Simulation summary

crystal, symmetry, functional, result
Ba3In2(AsO4)4, No. 14, hybrid DFT (HSE06), calculated direct gap Eg^dir 4.98 eV; bandgap calculated with spin–orbit coupling (SOC) 4.98 eV
V3Cr7, No. 12, DFT (r2SCAN), Fermi-level DOS projected onto V 3d orbitals (per eV per V atom) 0.97; Fermi-level DOS projected onto Cr 3d orbitals (per eV per Cr atom) 0.35
BaPd2Sb2, No. 11, r2SCAN+rVV10, optical reflectivity R at 450 nm 26 %; optical reflectivity R at 550 nm 44 %; optical reflectivity R at 633 nm 55 %; optical reflectivity R at 650 nm 55 %
La5In, No. 65, DFT (r2SCAN), real dielectric function ε1(633 nm) -17; ε2 at 633 nm 22